## monoclinic Ca2H3B5O11 [C2]
DFT-r2SCAN results
electron effective mass mn* (density of states): 0.61 m0
effective density of states at the conduction band edge at 300 K: 1.2e+19 per cm³
CB1–CB2 separation: 1.16 eV
effective mass of a hole (m*h): 3.7 m0
density of states effective mass of holes: 4.7 m0
effective DOS Nv (T = 300 K): 2.5e+20 per cm³

## Cu2HgSiSe2S2 [C2]
DFT-r2SCAN results
electron effective mass mn* (density of states): 0.13 m0
effective density of states at the conduction band edge at 300 K: 1.1e+18 per cm³
CB1–CB2 separation: 1.61 eV
effective mass of a hole (m*h): 0.74 m0
density of states effective mass of holes: 1.2 m0
effective DOS Nv (T = 300 K): 3.5e+19 per cm³